Crystal  Space group  Functional  Remark  Result
Ni2 Te1  #194  r²SCAN  -  bulk modulus B_0 124 GPa
film of Cu3Al (100) [Pmmn] on Ca4As2O (101) [I4/mmm]  -  r2SCAN+rVV10  this method failed a lab check: work of separation  work of separation per unit area 1.34 J/m^2